## CrTiSi3C5 (No. 156)
r2SCAN meta-GGA results
volume: 11.1 Å³ per atom

## zinc-blende beryllium sulfide (No. 216)
r2SCAN+SOC results
r2SCAN+SOC band gap: 3.56 eV
experiment: band gap = 5.5 eV

## Mg4Ag2Ga5 (No. 10)
r2SCAN meta-GGA results
real part of the dielectric function at 633 nm: -29
imaginary permittivity ε″ at 633 nm: 23

## Ge6SSe4Te (No. 8), external pressure of 4.5 GPa
GAM results
computed energy band gap: 0.21 eV

## pyrochlore La2Ti2O7 (Fd-3m)
r2SCAN, of the electrons alone, at long wavelengths results
optical anisotropy Δn: 0.000
RI: 2.364

## CaMgGe (No. 129)
r2SCAN meta-GGA results
m_h (∥ ab): 0.22 m0
m_h* along c: 25 m0

## Co3Pt3NiSn (Amm2)
PBEsol+DMFT results
maximum PM-phase persistent d-shell moment: 1.479 μ_B
maximum short-time (τ = 0) d-shell moment: 1.820 μ_B
mass enhancement m*/m: 4.163

## a-Ge35Te30S35 (at.%)
r2SCAN+rVV10 results
remark: a learned potential made the glass
material density: 4.19 g/cm^3

## Ca2TaMoO6 (No. 14)
r2SCAN+U results
K/μ: 1.96
longitudinal wave velocity: 6.91 km/s
shear-wave speed c_s: 3.81 km/s
Debye velocity: 4.25 km/s
Debye temperature θ_D: 548 K
minimum lattice thermal conductivity: 1.5 W m-1 K-1

## WCo2Ni (No. 123)
r2SCAN meta-GGA results
absolute local spin moment on Co including SOC: 0.89 μ_B

## MgMn2S4 (No. 10)
r2SCAN meta-GGA results
magnesium electric field gradient (V_zz): -1.59 ×10²¹ V/m²
quadrupole asymmetry parameter for magnesium: 0.27
Mg NQCC (absolute value): 7.65 MHz
position of the highest-frequency peak in the magnesium NQR spectrum: 2.26 MHz

## K6HgO2 (No. 162)
r2SCAN+rVV10 results
Hg-5d N(E_F) per eV per Hg atom: 0.001
O-2p N(E_F) per eV per O atom: 0.13